Simulation summary

compound	symmetry	system	functional	remark	result
Ca3Au2Sn	P4/mmm	-	DFT-r2SCAN	-	resistivity–mean free path product along the worst axis 27.6 ×10⁻¹⁶ Ω m²
orthorhombic Y<sub>4</sub>ZnS<sub>2</sub>	Cmcm	-	DFT-r2SCAN	-	interband ε<sub>2</sub> at 3 eV 6.9; interband ε<sub>2</sub> at 5 eV 6.0
cubic Sr<sub>2</sub>YPtO<sub>6</sub>	Fm-3m	-	DFT-r2SCAN	-	O NQR frequency ν<sub>NQR</sub> (highest line) 1.61 MHz
HfTaGa	Ima2	-	DFT-r2SCAN	-	unscreened free-carrier plasma energy ħω_p 3.10 eV; lowest unscreened intraband plasma energy over electric-field directions 2.63 eV; energy of the lowest plasmon mode 18.49 eV; solar absorptance of an opaque sample 45 %; daylight transmission at 10 nm thickness 25 %; width of the energy range where the principal components of Re ε differ in sign 0.00 eV
K2ThCu2S4	C2/m	at 6 GPa	N12	without LO-TO splitting	ω<sub>max</sub>(Γ) 337 cm^-1
rhombohedral BaNbP<sub>2</sub>	R-3m	-	PET-OMat-S (machine-learned potential)	-	formation enthalpy -0.77 eV atom⁻¹
monoclinic Ag<sub>3</sub>Rh(PO<sub>4</sub>)<sub>2</sub>	C2/m	-	DFT-r2SCAN	has imaginary modes	electronic part of the relative permittivity (ε<sub>el</sub>) 4.57; RI 2.14; Δn 0.067; normal-incidence reflectance below the band gap 0.132; electronic polarizability 21.6 Å³ per formula unit; highest polar longitudinal optical phonon frequency 1111 cm^-1
monoclinic BiFeO	P2/c	-	r2SCAN+rVV10	-	distance to the convex hull 233 meV atom⁻¹; crystal binding energy relative to isolated atoms 4.19 eV atom⁻¹; theoretical density 8.45 g/cm3; E<sub>form</sub> (SOC) -0.746 eV atom⁻¹
LiSbO3	Pnna	-	DFT-r2SCAN	-	u<sub>rms</sub>(Li) along a at 298 K 0.139 Å; root-mean-square displacement of lithium atoms along b at 298 K 0.109 Å; rms vibrational amplitude of lithium in the c direction at 298 K 0.130 Å; u<sub>rms</sub>(Sb) along a at 298 K 0.052 Å; root-mean-square displacement of antimony atoms along b at 298 K 0.065 Å; rms vibrational amplitude of antimony in the c direction at 298 K 0.055 Å
3C-silicon carbide	-	Al substituting for Si, at the chemical potential limit most favorable to the defect	r2SCAN with HSE06 band edges	-	E<sub>form</sub> (E<sub>F</sub> at midgap) 1.12 eV
α-TeO2	P41212	interstitial Cu, in the growth that favours it most	r2SCAN with HSE06 band edges	-	formation energy E<sub>f</sub> of the defect with charge +3 for a Fermi level at the top of the valence band -2.40 eV; formation energy E<sub>f</sub> of the defect with charge +2 for a Fermi level at the top of the valence band -2.17 eV; formation energy E<sub>f</sub> of the defect with charge +1 for a Fermi level at the top of the valence band -0.69 eV; formation energy E<sub>f</sub> of the defect with charge 0 for a Fermi level at the top of the valence band 2.55 eV; formation energy E<sub>f</sub> of the defect with charge -1 for a Fermi level at the top of the valence band 5.06 eV
hexagonal AgTe<sub>2</sub>	P6<sub>3</sub>/mmc	-	r2SCAN+rVV10	-	resistivity–mean free path product along the worst axis 22.0 ×10⁻¹⁶ Ω m²